DFT results

compound & space group & system & theory & net magnetization [Bohr magnetons per atom] \\
\hline
NiMnP2O7 & C2, monoclinic & - & r2SCAN+U & 0.00 \\
La2B4O9 & P-1 & - & r2SCAN & 0.00 \\
CaMg4Zn4P6 & P-3m1 & - & r2SCAN & 0.00 \\
Li2Cu5Si4O14 & P-1 & - & r2SCAN+U+rVV10 & 0.00 \\
MoFeNi14 & P4/mmm, tetragonal & - & r2SCAN & 0.68 \\
Ba4Re2O9(BO3) & Cm, monoclinic & - & r2SCAN & 0.00 \\
RbNpSn2Br8 & P2/m, monoclinic & - & r2SCAN+U & 0.33 \\
CrCo5Al4 & P4/mmm & (101) surface, 11.1 Å film & r2SCAN & 0.54 \\
Hg2MnF6 & P2/c & - & r2SCAN+U+rVV10 & 0.00 \\
Mo4O11 & Pc, monoclinic & - & r2SCAN+U & 0.03 \\
LiNiBO3 & P-1, triclinic & - & r2SCAN+U & 0.00 \\
LaY3Mg4 & P4/mmm, tetragonal & - & r2SCAN & 0.02 \\
Cr2NiAu & P4/mmm & +1.2% uniaxial strain along [110] & PBEsol & 0.00 \\
Cs4CoCl6 & Cc, monoclinic & - & r2SCAN+U+rVV10 & 0.27 \\
Y2MnIr4Ge3 & P-4m2 & - & r2SCAN & 0.00 \\
Na2LiTaNb2O6 & P3m1 & - & r2SCAN & 0.00 \\
CsI2Cl5 & P21/m, monoclinic & - & r2SCAN+rVV10 & 0.00 \\
BaCu(TeO3)2 & C2/c, monoclinic & - & r2SCAN+U & 0.00 \\
tetragonal PtO & - & - & PBEsol & 0.00 \\
CdCr2SnO6 & R3, rhombohedral & - & PBEsol & 0.60 \\
YAl2N3 & Cmc21 & - & r2SCAN & 0.00 \\
NiRh2B & Pnma, orthorhombic & - & r2SCAN & 0.46 \\
HgNb15N16 & Fmm2, orthorhombic & - & r2SCAN & 0.00 \\
Ni3IrGa2 & P2/m, monoclinic & - & r2SCAN & 0.07 \\
PbMg7Zn4O12 & P3m1 & - & r2SCANh & 0.00 \\
RuPt2 & P4/nmm, tetragonal & - & r2SCAN+rVV10 & 0.00 \\
Ti4Pt2Ga5 & P2/m, monoclinic & - & r2SCAN & 0.00 \\
VFe4Rh & Cmmm, orthorhombic & - & r2SCAN & 1.59 \\
L12 PtCo3 & - & -2.4% biaxial strain in the (110) plane, other dimensions held & r2SCAN & 1.51 \\
CoFe3(PO4)4 & Pm, monoclinic & - & r2SCAN+U & 0.04 \\
Cd3Zn5Br16 & P2/m, monoclinic & - & r2SCAN+rVV10 & 0.00 \\
Nb4Mn3Ru & Pmmm, orthorhombic & - & r2SCAN & 0.00 \\